DFT results

La4RuRh (space group P21/c) / r2SCAN meta-GGA / E_hull 19 meV per atom / E_coh per atom 5.03 eV per atom / electronic density of states at the Fermi level N(EF) 0.69 per eV per atom / band-structure Sommerfeld coefficient γ_band 9.78 mJ/(mol K²) / calculated density 6.46 g/cc
Y2TiGaN (space group P4/mmm) / r2SCAN meta-GGA / E_hull 77 meV per atom / E_coh per atom 5.19 eV per atom / electronic density of states at the Fermi level N(EF) 0.35 per eV per atom / band-structure Sommerfeld coefficient γ_band 4.10 mJ/(mol K²) / calculated density 5.40 g/cc
NaCrPo2 (space group P-3m1) / r²SCAN+rVV10 / E_hull 0.0 meV per atom / E_coh per atom 2.94 eV per atom / electronic density of states at the Fermi level N(EF) 0.12 per eV per atom / band-structure Sommerfeld coefficient γ_band 1.16 mJ/(mol K²) / calculated density 7.22 g/cc / formation enthalpy with spin-orbit coupling -0.419 eV per atom
SrNiPdZn (space group R3m) / r2SCAN meta-GGA / E_hull 72 meV per atom / E_coh per atom 3.37 eV per atom / electronic density of states at the Fermi level N(EF) 0.38 per eV per atom / band-structure Sommerfeld coefficient γ_band 3.60 mJ/(mol K²) / calculated density 6.38 g/cc
ScAlSi (space group Pnma) / r2SCAN meta-GGA / E_hull 32 meV per atom / E_coh per atom 4.68 eV per atom / electronic density of states at the Fermi level N(EF) 0.30 per eV per atom / band-structure Sommerfeld coefficient γ_band 2.13 mJ/(mol K²) / calculated density 3.25 g/cc
Hf4CuAg (space group P4/mmm) / r2SCAN meta-GGA / E_hull 1 meV per atom / E_coh per atom 5.50 eV per atom / electronic density of states at the Fermi level N(EF) 0.50 per eV per atom / band-structure Sommerfeld coefficient γ_band 7.08 mJ/(mol K²) / calculated density 12.57 g/cc / formation enthalpy with spin-orbit coupling -0.131 eV per atom
V2Co9Ga (space group P4/mmm) / r2SCAN meta-GGA / E_hull 107 meV per atom / E_coh per atom 4.59 eV per atom / electronic density of states at the Fermi level N(EF) 0.73 per eV per atom / band-structure Sommerfeld coefficient γ_band 20.5 mJ/(mol K²) / calculated density 8.80 g/cc
Sc11Fe4Ga9 (space group Cmmm) / r2SCAN meta-GGA / E_hull 72 meV per atom / E_coh per atom 4.17 eV per atom / electronic density of states at the Fermi level N(EF) 0.39 per eV per atom / band-structure Sommerfeld coefficient γ_band 22.3 mJ/(mol K²) / calculated density 5.27 g/cc